Calculated properties

| compound | symmetry | method | remark | result |
|---|---|---|---|---|
| yttrium silver arsenide YAgAs2 | P4/nmm, no. 129 | DFT (r2SCAN) | - | unit-cell volume 164.1 Å³; number of atoms in the cell 8 |
| sphalerite (ZnS) | - | DFT (PBEsol) | - | unit-cell volume 153.7 Å³; number of atoms in the cell 8; volume per atom 19.21 Å³ |
| intermetallic BaMg3Pt | Pm-3m, no. 221 | DFT (r2SCAN) | - | unit-cell volume (Z = 1) 136.7 Å³ |
| Zr2Ru3CoSi2Ge | Amm2, no. 38 | BEEF-vdW | - | unit-cell volume 275.2 Å³; number of formula units Z 2 |
| calcium neodymium iron oxide CaNd2FeO6 | R-3, no. 148 | MACE-MPA-0 (machine-learned potential) | - | unit-cell volume (hexagonal axes) 401.1 Å³; number of atoms in the cell 30 |
| ordered Mg0.5Zn0.5Se | R3m, no. 160 | DFT (PBE) | - | unit-cell volume (hexagonal axes) 301.8 Å³; number of atoms in the cell 12 |
| intermetallic WMo5 | C2/m, no. 12 | DFT (r2SCAN) | - | unit-cell volume 188.2 Å³; number of atoms in the cell 12; volume per atom 15.68 Å³ |
| intermetallic Li2Gd | Fd-3m, no. 227 | DFT (PBE) | - | unit-cell volume 581.8 Å³; number of atoms in the cell 24 |
| Y2SeO5 | Aem2, no. 39 | MACE-MPA-0+D3(BJ) (machine-learned potential) | - | unit-cell volume 928.7 Å³; number of formula units Z 8; volume per atom 14.51 Å³ |
| copper zinc zirconium selenide Cu2ZnZrSe4 | I-42m, no. 121 | DFT-LDA | - | unit-cell volume 352.7 Å³; number of atoms in the cell 16 |
| intermetallic SmTl3 | Pm-3m, no. 221 | DFT (r2SCAN) | - | unit-cell volume (4 atoms) 108.2 Å³; volume per atom 27.04 Å³ |
| intermetallic Mn2Pd3Cu | Pmmm, no. 47 | DFT (r2SCAN) | - | unit-cell volume 85.50 Å³; number of formula units Z 1 |
| Zr2GeSiO8 | P2/m, no. 10 | rigid-ion Morse (force field) | - | unit-cell volume (12 atoms) 129.4 Å³; volume per atom 10.79 Å³ |
| intermetallic NiCdSn2 | P-3m1, no. 164 | PET-OMat-S (machine-learned potential) | - | unit-cell volume 87.78 Å³; number of formula units Z 1 |
| Cs2Rb2TeSe | P21/m, no. 11 | DFT (PBEsol) | doubtful: it relaxed to a cell whose proportions differ from the given one's by over 8% | unit-cell volume 584.7 Å³; number of formula units Z 2 |
| SrSnO3 | R-3 | r²SCAN+rVV10 | - | unit-cell volume (hexagonal axes, Z = 6) 436.9 Å³; volume per atom 14.56 Å³ |
| empressite (AgTe) | - | PET-OMAD-S+D3(BJ) (machine-learned potential) | doubtful: it relaxed to a cell whose proportions differ from the given one's by over 8% | unit-cell volume 737.1 Å³; number of formula units Z 16 |
| ordered BaSe0.8S0.2 | Immm, no. 71 | r²SCAN+rVV10 | - | unit-cell volume 707.8 Å³; number of atoms in the cell 20 |
| intermetallic TaV | R-3m, no. 166 | r²SCAN+rVV10 | - | unit-cell volume (hexagonal axes) 940.2 Å³; number of formula units Z 30 |
| zirconium selenide Zr3Se | Cmcm, no. 63 | vdW-DF-cx | - | unit-cell volume 327.3 Å³; number of formula units Z 4 |
| barium strontium manganese selenide BaSrMnSe3 | Cmcm, no. 63 | r²SCAN+rVV10 | - | unit-cell volume (Z = 4) 711.1 Å³ |
| Be3HgS3Se | P3m1 | B3LYP | - | unit-cell volume 145.6 Å³; number of atoms in the cell 8; volume per atom 18.20 Å³ |
| ordered Sn0.25Si0.75 | R3m, no. 160 | PET-OMAD-S (machine-learned potential) | - | unit-cell volume (hexagonal axes) 279.2 Å³; number of atoms in the cell 12; volume per atom 23.27 Å³ |
| CaAl4 | I4/mmm | DFT (PBE) | - | unit-cell volume (10 atoms) 212.6 Å³; volume per atom 21.26 Å³ |
| intermetallic Ru5Pt2Ni | R-3m, no. 166 | DFT (PBEsol) | - | unit-cell volume (hexagonal axes, 24 atoms) 330.8 Å³; volume per atom 13.78 Å³ |
| MoSi2-type AlAu2 | - | AM05 | - | unit-cell volume (Z = 2) 97.51 Å³ |
| barium strontium iron oxide Ba2SrFe3O9 | P-3m1, no. 164 | hybrid DFT (HSE06) | - | unit-cell volume 178.8 Å³; number of formula units Z 1 |
| tantalum niobium tungsten sulfide TaNbW2S8 | Cmm2, no. 35 | DFT (r2SCAN) | - | unit-cell volume 471.0 Å³; number of atoms in the cell 24; volume per atom 19.62 Å³ |
| cadmium zinc telluride CdZn3Te4 | P-43m, no. 215 | DFT (r2SCAN) | - | unit-cell volume 241.3 Å³; number of formula units Z 1 |
| rubidium niobium tungsten oxide RbNbWO6 | Ima2, no. 46 | DFT (r2SCAN) | - | unit-cell volume 560.9 Å³; number of atoms in the cell 36; volume per atom 15.58 Å³ |
| strontium chromium iron phosphide SrCrFeP2 | I-4m2, no. 119 | DFT (r2SCAN) | - | unit-cell volume (10 atoms) 174.7 Å³ |
| Zr4Mo3 | P6/mmm | DFT (r2SCAN) | - | unit-cell volume (7 atoms) 137.2 Å³ |